monoclinic Ba2Cu2ZrS5 (C2/m), at 300 K; r2SCAN; median mean free path Λ of thermal energy carriers 17 nm; median vg (heat carriers) 2.2 km s⁻¹; median τph (heat carriers) 8.1 ps
cubic HfB12 (hafnium dodecaboride) (Fm-3m), at 600 K; r2SCAN; median mean free path Λ of thermal energy carriers 1.7 nm; median vg (heat carriers) 4.6 km s⁻¹; median τph (heat carriers) 0.34 ps